BaLiIn3 in No. 119 by r2SCAN meta-GGA -> cell volume 289.6 Å³, number of atoms in the cell 10, volume per atom 28.96 Å³
NiFe2O4 in No. 160 by r2SCAN meta-GGA -> cell volume (hexagonal axes) 436.4 Å³, number of formula units Z 6
CaMgNCl in No. 119 by PET-MAD-S 1.6 (machine-learned potential) -> cell volume 273.4 Å³, number of formula units Z 4, volume per atom 17.09 Å³
HgCd3S3Se in No. 160 by MACE-MPA-0 (machine-learned potential) -> unit cell volume (hexagonal axes) 659.0 Å³, number of formula units Z 3, volume per atom 27.46 Å³
Pd3Pt2NiSi3 in No. 6 by r2SCAN meta-GGA -> conventional cell volume (Z = 1) 124.1 Å³
cubic Mg2Ge by PET-OMat-S (machine-learned potential) -> cell volume (Z = 4) 263.5 Å³
Zn4Ge3Mo3O16 in No. 31 by r2SCANh -> volume of the conventional unit cell 548.6 Å³, number of atoms in the cell 52
ScAsO4 in No. 88 by DFT-LDA -> unit-cell volume 237.7 Å³, number of formula units Z 4
InGaO3 in R3c by HSE06 hybrid DFT -> volume of the conventional unit cell (hexagonal axes, 30 atoms) 329.1 Å³, volume per atom 10.97 Å³
B2 IrAl in No. 221 by r2SCAN meta-GGA -> conventional cell volume 26.80 Å³, number of formula units Z 1
TlI3 in P-3c1 by r2SCAN+rVV10 -> volume of the conventional unit cell (Z = 6) 921.4 Å³
La3FeO6 in No. 36 by r2SCANh -> unit-cell volume (40 atoms) 632.0 Å³
MgO2 in No. 136 by RPBE -> unit cell volume (6 atoms) 73.37 Å³
Sr2BiTaO6 in No. 123 by MACE-MPA-0 (machine-learned potential) -> unit cell volume 156.4 Å³, number of atoms in the cell 10
Hf2Co6B in Fm-3m by PET-OMat-S (machine-learned potential) -> conventional cell volume (Z = 4) 424.7 Å³, volume per atom 11.80 Å³
Ir3Pd2Ni3Si4 in Pm by SevenNet-0 (machine-learned potential) -> volume of the conventional unit cell (Z = 1) 158.3 Å³